C$_{15}$H$_{15}$ClO$_6$ (P2$_1$, no. 4); r2SCAN+rVV10 shifted to the HSE06 gap; refractive index n along [010] at λ = 589 nm 1.60; RI at 589 nm (45° from the c axis) 1.68; refractive index at 589 nm in a direction 42° from the a axis 1.77
Ce2AcNpO8 (Pmmm); r2SCAN shifted to the HSE06 gap; index of refraction for a-polarized light (589 nm) 2.27; refractive index n along [010] at λ = 589 nm 2.39; refractive index n in the crystallographic c direction at λ = 589 nm 2.48
Sr4BiAsI2 (P2/m); r2SCAN shifted to the HSE06 gap+SOC; refractive index n along [010] at λ = 589 nm 2.73; refractive index n for 589 nm light polarised normal to (001) 2.76; index of refraction for a-polarized light (589 nm) 2.92
Sr2CuGaO3S (P4/nmm); r2SCAN shifted to the HSE06 gap; n(E ⊥ c) at 589 nm 2.30; refractive index n in the crystallographic c direction at λ = 589 nm 2.26